[DFT (r2SCAN)] LaRu2B2 (Fddd): EFG Vzz (La) = 2.89 ×10²¹ V/m², quadrupole asymmetry parameter for lanthanum = 0.54, magnitude of CQ(La) = 14.4 MHz, highest La NQR frequency = 2.99 MHz, EFG Vzz (Ru) = 13.4 ×10²¹ V/m², quadrupole asymmetry parameter for ruthenium = 0.51
[PET-OMat-S (machine-learned potential)] YScC (P2/m), under uniaxial strain of +2.4% in the [010] direction: lowest zone-center optical phonon frequency (negative if imaginary) = 123.3 cm-1
[HSE06+D3] ordered CuGaTe1.5Se0.5 (C2): E_f = -0.40 eV atom⁻¹
[r²SCAN+rVV10 shifted to the HSE06 gap] C4H2N3S2 (P-1): n∞ = 2.66, electronic contribution to the dielectric constant = 7.08, long-wavelength birefringence = 0.596, 589 nm birefringence = 2.440, E_onset (direct absorption, α = 1/μm) = 1.07 eV
[Meep, on r²SCAN with the gap of HSE06] ordered Cd0.5Zn0.5Te (I-42d): WGP extinction ratio at λ = 365 nm = 13.6 dB, TM transmittance of the wire grid at 365 nm = 76 %
[r²SCAN+rVV10] Ca2GaSbO6 (R3): E_f = -2.53 eV atom⁻¹
[DFT (r2SCAN)] VAuGa2 (P4/mmm): distance between the nearest gold and gallium atoms = 2.76 Å, distance between the nearest vanadium and gallium atoms = 2.76 Å
[DFT (r2SCAN)] MgNiIrSn (F-43m), 193Ir Mössbauer spectrum: Ir Mössbauer shift δ (w.r.t. Ir metal) = -0.16 mm/s, ΔEQ(Ir) = 0.00 mm/s
[HSE06+SOC] HfP2O6F2 (P-3m1), holes: maximum PF/τ at 300 K = 9.4 ×10¹⁰ W/(m K² s), maximum PF/τ at 600 K = 17 ×10¹⁰ W/(m K² s), maximum PF/τ at 900 K = 22 ×10¹⁰ W/(m K² s)
[hybrid DFT (HSE06)] C12H8Cl2CoN4S2 (P-1): calculated band gap Eg = 2.80 eV
[DFT (PBEsol)] Sc2ON (100) (I41/amd): surface energy σ = 1.36 J m-2
[r²SCAN+rVV10 with HSE06 band edges] Ag2CdSiTe2Se2 (C2), Li on Cd's site, in the growth that favours it most: formation energy with the Fermi level at midgap = 0.12 eV
[hybrid DFT (HSE06)] Co2P2O7 (010) (P21/c), t_film = 14.5 Å (remark: not the ground state): calculated band gap Eg = 4.49 eV
[r²SCAN+rVV10] CaAgSb2 (P4/nmm): EFG Vzz (Ca) = 0.60 ×10²¹ V/m², quadrupole asymmetry parameter for calcium = 0.00, magnitude of CQ(Ca) = 0.594 MHz, highest Ca NQR frequency = 0.127 MHz, EFG Vzz (Ag) = 0.72 ×10²¹ V/m², quadrupole asymmetry parameter for silver = 0.00
[DFT (r2SCAN)] Sc5Ni4Si6 (Immm): interband part of Im ε(ω) at a photon energy of 3 eV = 15, interband part of Im ε(ω) at a photon energy of 5 eV = 8.7
[r²SCAN+U] clinopyroxene NaCrGe2O6: magnitude of CQ(Cr) = 2.97 MHz, highest Cr NQR frequency = 1.70 MHz, EFG Vzz (Ge) = -6.80 ×10²¹ V/m², quadrupole asymmetry parameter for germanium = 0.30, magnitude of CQ(Ge) = 32.2 MHz, highest Ge NQR frequency = 5.33 MHz
[DFT (r2SCAN)] KTl2AlF6 (Fm-3m): density of states effective mass for electrons = 1.2 m₀, CB effective density of states at 300 K = 3.3e+19 cm⁻³, energy separation between the two lowest conduction bands = 0.97 eV, hole effective mass mh* = 1.4 m₀, valence-band density-of-states effective mass = 3.8 m₀, hole effective density of states (Nv) at 300 K = 1.9e+20 cm⁻³
[DFT (r2SCAN)] LaFe2B6 (Immm): plasma frequency ωp = 1.92 eV, square root of the mean-square Fermi velocity = 2.13 ×10⁵ m/s, ρ0λ product = 32.0 ×10⁻¹⁶ Ω m², minimum plasma frequency = 1.86 eV, largest principal value of ωp = 1.96 eV, resistivity scaling figure of merit ρλ for the best axis = 31.1 ×10⁻¹⁶ Ω m²
[r²SCAN+rVV10 with HSE06 band edges] tetragonal CuAlS2(101) with a cubic LiCl(100) overlayer, fit 2: hole barrier from LiCl into CuAlS2 = -2.45 eV, electron barrier from CuAlS2 into LiCl = 2.31 eV
[r²SCAN+rVV10] AuNbF10 (P-1): compression modulus = 14 GPa
[DFT-LDA] SrAg2S2 (P-3m1): calculated band gap Eg = 0.59 eV
[DFT (r2SCAN)] Co3GaGe2 (P6/mmm): calculated density = 7.90 g cm⁻³, decomposition energy ΔEd (compound minus competing phases) = 10 meV atom⁻¹, crystal binding energy relative to isolated atoms = 4.25 eV atom⁻¹, total density of states (TDOS) at EF = 0.34 per eV per atom
[r²SCAN+rVV10] PdSc7Br12 (R-3): saturation magnetisation μ_0M_s = 0.022 T
[DFT (r2SCAN)] HfO2 (C2/m): 11 component of the elastic stiffness tensor in Voigt notation = 298 GPa, 12 component of the elastic stiffness tensor in Voigt notation = 130 GPa, 13 component of the elastic stiffness tensor in Voigt notation = 122 GPa, 22 component of the elastic stiffness tensor in Voigt notation = 305 GPa, 23 component of the elastic stiffness tensor in Voigt notation = 93.5 GPa, 33 component of the elastic stiffness tensor in Voigt notation = 362 GPa